DFT results

CuTa2O6 (copper(II) tantalate) (Immm) by r²SCAN shifted to the HSE06 gap → onset of direct absorption at 1 per μm 3.73 eV, theoretical onset above band gap 0.38 eV, onset of direct absorption at 10 per μm 3.85 eV, direct absorption at 589 nm 0.00 per μm, efficiency of an ideal solar cell 0.5 μm thick by direct absorption 0.5 %
CsNiI3 (P63/mmc), at 300 K by r²SCAN+U+rVV10 → frequency below which heat is carried (50%) 29 cm-1, frequency below which heat is carried (90%) 82 cm-1
LuCoC (P42/mmc) by DFT-PBEsol → shear modulus 71 GPa, Young's modulus 187 GPa
Te (tellurium) (R-3m) by r²SCAN+rVV10 → unscreened plasma energy of free electrons 10.98 eV, least unscreened plasma energy over polarisations 10.60 eV, lowest plasmon 5.45 eV, plasmonic quality −ε1/ε2 at 633 nm 14, sunlight absorbed by an opaque piece 3 %, daylight through a 10 nm film 29 %
Ga2PdCaGe (Imm2) by DFT-r2SCAN → states at the Fermi level per eV per atom of its element (Ca 3d) 0.25, states at the Fermi level per eV per atom of its element (Pd 4d) 0.25, states at the Fermi level per eV per atom of its element (Ga 4s) 0.031, states at the Fermi level per eV per atom of its element (Ga 4p) 0.24, states at the Fermi level per eV per atom of its element (Ge 4s) 0.029, states at the Fermi level per eV per atom of its element (Ge 4p) 0.32
Rb2PtI6O18 (R-3), for T = 600 K by DFT-r2SCAN → lattice thermal conductivity (a) 0.94 W/(m K), lattice thermal conductivity (b) 0.94 W/(m K), lattice thermal conductivity (c) 0.88 W/(m K)
SrZnNiP2O8 (P-1) by r²SCAN+U → bulk modulus 92 GPa
AuSbSn (P4/nmm) by DFT-PBEsol → lowest optical phonon at the zone centre (negative if imaginary) -42.68 cm⁻¹